We ran PET-OMat-S (machine-learned potential) on Al3CoMn2 in P4/mmm and found that its volume of the conventional unit cell is 76.09 Å³ and its number of atoms in the cell is 6.
When In4NPAs2 in R3m is calculated with MACE-MPA-0 (machine-learned potential), the unit cell volume (hexagonal axes, 24 atoms) is 602.9 Å³.